crystal  symmetry  case  method  Sn IS vs. CaSnO$_3$ or SnO$_2$ [mm/s]  Sn quadrupole splitting [mm/s]  electric field gradient V$_{zz}$ at Sn [×10²¹ V/m²]  quadrupole asymmetry parameter for tin
Tl3USn2Se6  C2/m  119Sn Mössbauer spectrum  r2SCAN+rVV10  3.78  -0.07  0.79  0.95